r2SCAN run on DyZn12 [I4/mmm] finished: permittivity at 633 nm (ε1) = 3.9, permittivity at 633 nm (ε2) = 34
r2SCAN run on Sc2WC2 [C2/c] finished: permittivity at 633 nm (ε1) = 0.29, permittivity at 633 nm (ε2) = 11
r2SCAN run on NbV2Mo3 [P4/mmm] finished: permittivity at 633 nm (ε1) = -1.4, permittivity at 633 nm (ε2) = 28
r2SCAN run on Sr2In7Ge [P-4m2] finished: permittivity at 633 nm (ε1) = -0.06, permittivity at 633 nm (ε2) = 24
r2SCAN run on Y2RhSb [P21/m] finished: permittivity at 633 nm (ε1) = 3.5, permittivity at 633 nm (ε2) = 18
r2SCAN run on BaPdZn6 [P4/mmm] finished: permittivity at 633 nm (ε1) = -18, permittivity at 633 nm (ε2) = 15
r2SCAN run on Sr2MgAg4In3 [P-4m2] finished: permittivity at 633 nm (ε1) = -13, permittivity at 633 nm (ε2) = 8.9
r2SCAN run on La2Rh12Si7 [P-6] finished: permittivity at 633 nm (ε1) = -0.67, permittivity at 633 nm (ε2) = 23